Computed values

crystal	space group	system	theory	result
ZrSc$_{2}$Mg	P4/mmm	W replacing Zr, substitution level 1/8	GGA-PBEsol	ΔE$_{sub}$ 1.03 eV
NbInO$_{4}$	C2/m	hole carriers	HSE06 + spin-orbit coupling	thermoelectric power (TEP) at 900 K with doping of 1e+18 per cubic centimetre 822 μV/K; thermoelectric power (TEP) at 900 K with doping of 1e+19 per cubic centimetre 624 μV/K; thermoelectric power (TEP) at 900 K with doping of 1e+20 per cubic centimetre 426 μV/K; thermoelectric power (TEP) at 900 K with doping of 1e+21 per cubic centimetre 232 μV/K